RaPuCl6 (space group R-3) | r2SCAN+rVV10 | computed smallest direct gap 1.28 eV | computed energy gap including spin-orbit interaction 1.29 eV